Simulation summary

We ran DFT-r2SCAN on CrGaO6Te in P4_2nm and found that its magnetic moment is 0.00 μB/formula unit.

We ran DFT-r2SCAN on HgCd3O4 in Pmn21 and found that its magnetic moment is 0.00 μB/formula unit.

We ran DFT-r2SCAN on GdO4Ru in P2_1/c (remark: not the ground state) and found that its magnetic moment is 9.95 μB/formula unit.

We ran r2SCAN+rVV10 on AsGeIr in P2_1/c and found that its magnetic moment is 0.00 μB/formula unit.

We ran r2SCANh on Ca2O7SrTi2 in I4/mmm and found that its magnetic moment is 0.00 μB/formula unit.

When IrO5Y2 in Pnma is calculated with DFT-r2SCAN (remark: the magnetic order is undecided), the magnetic moment is 0.14 μB/formula unit.

When Ca4H5(NH)(NH2) in Cm is calculated with DFT-r2SCAN, the magnetic moment is 0.00 μB/formula unit.

When Hf8C4N in R-3m is calculated with DFT-r2SCAN, the magnetic moment is 0.00 μB/formula unit.

We ran DFT-r2SCAN on CoNiPSi in Pmc2_1 and found that its magnetic moment is 0.00 μB/formula unit.

We ran DFT-r2SCAN on AlCsSi16 in Fd-3m and found that its magnetic moment is 0.00 μB/formula unit.

When AlBaP2Rh3 in P4/nmm is calculated with DFT-r2SCAN, the magnetic moment is 0.00 μB/formula unit.

We ran r2SCAN+rVV10 on Al4As4CaCd7S8 in R3m and found that its magnetic moment is 0.00 μB/formula unit.

When Al2Cu3Li3 in R3m is calculated with DFT-r2SCAN, the magnetic moment is 0.00 μB/formula unit.

We ran DFT-r2SCAN on Cu2HfNi3 in R3m and found that its magnetic moment is 0.00 μB/formula unit.

We ran optPBE-vdW on CoIn in Pm-3m and found that its magnetic moment is 0.45 μB/formula unit.

We ran WC on MgMnO2 in R-3m (remark: not the ground state) and found that its magnetic moment is 5.0 μB/formula unit.

We ran r2SCANh on Mn2Mo3O8 in P6_3mc and found that its magnetic moment is 0.00 μB/formula unit.

When MoS4Te in P2/m is calculated with MN15-L (remark: another spin order may be lower), the magnetic moment is 2.00 μB/formula unit.

We ran DFT-r2SCAN on Cd2CuF8Na in Cmmm and found that its magnetic moment is 0.00 μB/formula unit.

We ran DFT-r2SCAN on CaCdO2 in I4_1/amd and found that its magnetic moment is 0.00 μB/formula unit.

We ran DFT-r2SCAN on CeCu2Ge2La in P-3m1 and found that its magnetic moment is 1.04 μB/formula unit.

When CFe5Ta in P4/mmm is calculated with DFT-r2SCAN, the magnetic moment is 13.00 μB/formula unit.

We ran DFT-r2SCAN on ZrOsSi in Ima2 and found that its magnetic moment is 0.00 μB/formula unit.

When SnY in Pnma is calculated with DFT-r2SCAN, the magnetic moment is 0.00 μB/formula unit.